DFT results

According to r²SCAN+U, Co6OF11 (Cm) has a Pugh's ductility index (B/G) of 3.85, a longitudinal wave speed c_L of 5.88 km s⁻¹, a transverse wave speed c_T of 2.58 km s⁻¹, an average elastic wave velocity v_m of 2.91 km s⁻¹, a Debye temperature (Θ_D) of 385 K and a theoretical minimum κ_L of 1.2 W/m·K.
At the DFT (r2SCAN) level, Pd2Pt9Sb (P4/mmm) (remark: metallic, and in good metals electrons carry most of the heat) shows a Pugh's ductility index (B/G) of 5.23, a longitudinal wave speed c_L of 3.98 km s⁻¹, a transverse wave speed c_T of 1.56 km s⁻¹, an average elastic wave velocity v_m of 1.76 km s⁻¹, a Debye temperature (Θ_D) of 210 K and a theoretical minimum κ_L of 0.63 W/m·K.
At the r²SCAN+U level, Sr3Mn2O8 (R-3m) shows a Pugh's ductility index (B/G) of 2.28, a longitudinal wave speed c_L of 5.57 km s⁻¹, a transverse wave speed c_T of 2.93 km s⁻¹, an average elastic wave velocity v_m of 3.28 km s⁻¹, a Debye temperature (Θ_D) of 408 K and a theoretical minimum κ_L of 1.1 W/m·K.
At the DFT (r2SCAN) level, Cu6TaNbS8 (P-4m2) shows a Pugh's ductility index (B/G) of 1.57, a longitudinal wave speed c_L of 4.16 km s⁻¹, a transverse wave speed c_T of 2.44 km s⁻¹, an average elastic wave velocity v_m of 2.70 km s⁻¹, a Debye temperature (Θ_D) of 293 K and a theoretical minimum κ_L of 0.67 W/m·K.
At the DFT (r2SCAN) level, IrPTe (Pca2_1) shows a Pugh's ductility index (B/G) of 1.47, a longitudinal wave speed c_L of 5.48 km s⁻¹, a transverse wave speed c_T of 3.27 km s⁻¹, an average elastic wave velocity v_m of 3.62 km s⁻¹, a Debye temperature (Θ_D) of 406 K and a theoretical minimum κ_L of 0.95 W/m·K.
According to r²SCAN+rVV10, C4H6CdO6 (P-1) has a Pugh's ductility index (B/G) of 2.32, a longitudinal wave speed c_L of 4.39 km s⁻¹, a transverse wave speed c_T of 2.29 km s⁻¹, an average elastic wave velocity v_m of 2.57 km s⁻¹, a Debye temperature (Θ_D) of 359 K and a theoretical minimum κ_L of 1.1 W/m·K.